First-principles data

Crystal	Symmetry	System	Theory	Remark	Result
MgO	Fm-3m	interstitial Pd	r2SCAN with HSE06 band edges	-	(+3/+2) level relative to the valence band maximum 0.49 eV; (+3/+2) level's depth below the conduction band minimum 6.05 eV; (+2/+1) level relative to the valence band maximum 2.17 eV; (+2/+1) level's depth below the conduction band minimum 4.37 eV; (+1/0) level relative to the valence band maximum 3.12 eV; (+1/0) level's depth below the conduction band minimum 3.42 eV
chalcostibite CuSbS2	-	sulfur vacancy, Wyck. 4c, x/a = 0.12, y/b = 0.25, z/c = 0.32	HSE06 hybrid DFT	further charges may be stable	(+2/0) level relative to the valence band maximum 0.51 eV; (+2/0) level's depth below the conduction band minimum 1.11 eV
Si	-	pair made of a substitutional selenium dopant and a substitutional gallium dopant	HSE06 hybrid DFT	at or just beyond a band edge in HSE06	(0/-1) level relative to the valence band maximum 1.24 eV; (0/-1) level's depth below the conduction band minimum -0.10 eV
chalcopyrite BeSiN2	-	beryllium vacancy	r2SCAN with HSE06 band edges	-	(-1/-2) level relative to the valence band maximum 2.68 eV; (-1/-2) level's depth below the conduction band minimum 2.19 eV
clinobarylite (BaBe2Si2O7)	-	substitutional phosphorus impurity at the silicon site	r2SCAN with HSE06 band edges	further charges may be stable	(+1/-1) level relative to the valence band maximum 5.91 eV; (+1/-1) level's depth below the conduction band minimum 1.73 eV
half-Heusler TiPtGe	F-43m	In on Ge's site	r2SCAN with HSE06 band edges	-	(0/-1) level relative to the valence band maximum 0.04 eV; (0/-1) level's depth below the conduction band minimum 1.58 eV
ordered Mg0.75Zn0.25O	Cm, monoclinic	zinc self-interstitial	r2SCAN with HSE06 band edges	further charges may be stable	(+2/+1) level relative to the valence band maximum 3.87 eV; (+2/+1) level's depth below the conduction band minimum 0.45 eV; (+1/0) level relative to the valence band maximum 4.32 eV; (+1/0) level's depth below the conduction band minimum 0.00 eV
rocksalt RbH	Fm-3m, cubic	copper in an interstitial position	DD-RSH-CAM	further charges may be stable	(+3/+2) level relative to the valence band maximum 0.35 eV; (+3/+2) level's depth below the conduction band minimum 5.39 eV; (+2/+1) level relative to the valence band maximum 2.16 eV; (+2/+1) level's depth below the conduction band minimum 3.57 eV; (+1/-1) level relative to the valence band maximum 5.00 eV; (+1/-1) level's depth below the conduction band minimum 0.73 eV
ferroelectric LiTaO3	R3c	interstitial N	HSE06 hybrid DFT	-	(+5/+4) level relative to the valence band maximum 1.24 eV; (+5/+4) level's depth below the conduction band minimum 4.17 eV; (+4/+3) level relative to the valence band maximum 1.67 eV; (+4/+3) level's depth below the conduction band minimum 3.73 eV; (+3/+2) level relative to the valence band maximum 2.36 eV; (+3/+2) level's depth below the conduction band minimum 3.05 eV
NaZnPO4	P21/c	Pm on Na's site	HSE06 hybrid DFT	further charges may be stable; 4f levels left out	(+2/0) level relative to the valence band maximum 4.58 eV; (+2/0) level's depth below the conduction band minimum 1.29 eV
In2TeSe4	I4/m, tetragonal	tellurium self-interstitial	HSE06 hybrid DFT	-	(+4/+3) level relative to the valence band maximum 0.41 eV; (+4/+3) level's depth below the conduction band minimum 1.64 eV; (0/-2) level relative to the valence band maximum 1.72 eV; (0/-2) level's depth below the conduction band minimum 0.33 eV
AgAl3As2Se2	P-4m2	As on Al's site, site 1d at 0 0 0.5	r2SCAN with HSE06 band edges	further charges may be stable	(+1/0) level relative to the valence band maximum 0.90 eV; (+1/0) level's depth below the conduction band minimum 1.16 eV
lead oxide Pb2O3	R-3, rhombohedral	substitutional nitrogen impurity at the oxygen site	HSE06 hybrid DFT	-	(+3/+2) level relative to the valence band maximum 0.09 eV; (+3/+2) level's depth below the conduction band minimum 2.19 eV; (0/-1) level relative to the valence band maximum 0.86 eV; (0/-1) level's depth below the conduction band minimum 1.42 eV
BaSi6ON8	Imm2, orthorhombic	substitutional potassium impurity at the barium site	HSE06 hybrid DFT	further charges may be stable	(0/-1) level relative to the valence band maximum 0.70 eV; (0/-1) level's depth below the conduction band minimum 4.93 eV
indium gallium zinc oxide InGaZnO4	P2/m, monoclinic	pair made of an indium vacancy and antisite gallium on the zinc sublattice, ordered alloy	r2SCAN meta-GGA	the host may rearrange around Ga_Zn–v_In(+1); Ga_Zn–v_In can rearrange into a lower defect	(+1/-1) level relative to the valence band maximum -0.09 eV
LiBO2	I-42d	Gd on Li's site	HSE06 hybrid DFT	4f levels left out	(+2/0) level relative to the valence band maximum 6.36 eV; (+2/0) level's depth below the conduction band minimum 2.85 eV; (0/-1) level relative to the valence band maximum 7.67 eV; (0/-1) level's depth below the conduction band minimum 1.54 eV; (-1/-2) level relative to the valence band maximum 8.19 eV; (-1/-2) level's depth below the conduction band minimum 1.02 eV